Computed values

When Mo₂NiRu (P4/mmm, tetragonal) is calculated with r²SCAN, the unit cell volume is 54.84 Å³ and the number of atoms in the cell is 4.
We ran GGA-PBEsol on PdAl2F6 (Fm-3m) (remark: doubtful: two programs disagree under PBEsol) and found that its conventional cell volume is 550.6 Å³ and its number of atoms in the cell is 36.
When Ba₂Al₃Si (Pmm2, orthorhombic) is calculated with r²SCAN, the unit cell volume is 178.7 Å³ and the number of formula units Z is 1.
We ran GGA-PBEsol on Ba₈SbP₃ (Amm2, orthorhombic) and found that its conventional cell volume is 853.3 Å³ and its number of formula units Z is 2.
We ran r2SCAN50 on Cs₄Au₂BiSb (Amm2, orthorhombic) and found that its unit cell volume is 687.4 Å³ and its number of formula units Z is 2.
We ran rev-vdW-DF2 on Hg₃HfCl₆ (P-1, triclinic) and found that its cell volume V (10 atoms) is 268.5 Å³.
We ran r²SCAN on Y₂MgS₃F₂ (I4/mmm, tetragonal) and found that its volume of the unit cell (Z = 2) is 271.4 Å³.
We ran r²SCAN on CrMn2As2 (C2/m) and found that its cell volume (Z = 2) is 183.4 Å³ and its volume per atom is 18.34 Å³.
We ran GGA-PBEsol on CuZrP₂ (P4/nmm, tetragonal) and found that its cell volume is 117.0 Å³ and its number of formula units Z is 2.
When Mg₈NiAu₂ (C2/m, monoclinic) is calculated with r²SCAN, the unit cell volume is 415.1 Å³ and the number of atoms in the cell is 22.
When YMn₂Sn₂ (Fmmm, orthorhombic) is calculated with SevenNet-l3i5 (machine-learned potential), the volume of the conventional unit cell (20 atoms) is 414.6 Å³ and the volume per atom is 20.73 Å³.
When NaLiO (I4/mmm, tetragonal) is calculated with r2SCANh, the volume of the unit cell is 356.4 Å³ and the number of atoms in the cell is 24.
When SnBi2HfO6 (R3) is calculated with AM05, the unit cell volume (hexagonal axes, Z = 3) is 467.8 Å³.
We ran r2SCAN+rVV10 on C₁₄H₁₅NO (Pc, monoclinic) and found that its volume of the conventional unit cell (Z = 2) is 533.8 Å³.
We ran GGA-PBEsol on Cu₂MgSnSe₄ (I-42m, tetragonal) and found that its unit-cell volume is 377.7 Å³, its number of atoms in the cell is 16 and its volume per atom is 23.61 Å³.
When Ti3Zr3Au2 (R32) is calculated with r2SCAN+rVV10, the unit cell volume (hexagonal axes) is 444.2 Å³ and the number of formula units Z is 3.